Simulation summary

Compound & Symmetry & Case & Functional & Remark & Result \\
\hline
ZrSe2 & P-6m2 & sheet, 3 layers & HSE06+D3 & - & cleaving energy 0.56 J m⁻² \\
tetragonal AgAl3As2Te2 & P-4m2 & - & HSE06 with spin-orbit coupling where it matters, averaged at 300 K, over all directions & - & direction-averaged hole mass from HSE06 0.66 m_0 \\
zinc-blende carborundum & - & substitutional vanadium impurity at the silicon site & DFT-r2SCAN & - & transition level ε(+/0) measured from the VBM 1.09 eV; transition level ε(0/−) measured from the VBM 1.85 eV \\
monoclinic BaCr(PO4)2 & C2/m & - & r2SCAN+U & - & Ba-projected ⟨ω_ph⟩ 89 cm-1; Cr-projected ⟨ω_ph⟩ 343 cm-1; P-projected ⟨ω_ph⟩ 617 cm-1; O-projected ⟨ω_ph⟩ 502 cm-1 \\
rhombohedral TaBSe & R-3m & - & r2SCAN+D4 & - & sliding barrier ΔE_slide 2.10 meV/Å^2; sliding barrier ΔE_slide (larger value if there are two inequivalent gaps) 2.10 meV/Å^2 \\
BaPd2SnSb & P4/nmm & - & DFT-r2SCAN & - & density of states at the Fermi energy including spin-orbit interaction 0.50 per eV per atom \\
Al2O3 (11−20) (corundum structure)–Ta (110) interface & - & - & r2SCAN+rVV10 & - & film–substrate separation 1.54 Å \\
C15 TbMn2 & Fd-3m & - & DFT-r2SCAN & - & interband ε_2 at 3 eV 11; interband ε_2 at 5 eV 6.5 \\
Ca0.5Pb0.5SnO3/Ba0.5Pb0.5TiO3 on a (001) SrTiO3 substrate & - & - & a dielectric-dependent hybrid + spin-orbit coupling & this method failed a lab check: barrier for electrons & conduction-band offset (Ba0.5Pb0.5TiO3 minus Ca0.5Pb0.5SnO3) -0.868 eV \\
Zr3Ni2Ru & P4/mmm & - & DFT-r2SCAN & - & interband ε_2 at 3 eV 16; interband ε_2 at 5 eV 12 \\
SiSe2 & P21/c & interstitial Si, in the growth that favours it most & r2SCAN+rVV10 with HSE06 band edges & - & formation energy (E_F = E_g/2) 2.02 eV \\
NaZnP & P4/nmm & at 300 K & DFT-r2SCAN & - & a-axis lattice thermal conductivity 3.6 W/(m·K); lattice thermal conductivity along [010] 3.6 W/(m·K); κ_L along c 2.2 W/(m·K) \\
tetragonal CaIr4Si3 & P4/mmm & 193Ir Mössbauer spectrum & DFT-r2SCAN & - & δ(Ir) relative to metallic Ir -0.17 mm/s \\
cubic ZnPd2In & Fm-3m & - & DFT-PBEsol & - & cell volume per atom 15.5 A^3/atom \\
CaF2 & Fm-3m & O on F's site next to Y on Ca's site & DFT-r2SCAN & the host may rearrange around O_F–Y_Ca(-2); the host may rearrange around Y_Ca(-1) & E_b for O_F[−] + Y_Ca[−] -> (O_F-Y_Ca)[2−] (energy cost of separating the pair) 0.00 eV \\
triclinic C10H12N2OS2 & P-1 & - & r2SCAN+rVV10 & - & cell volume per atom 10.0 A^3/atom \\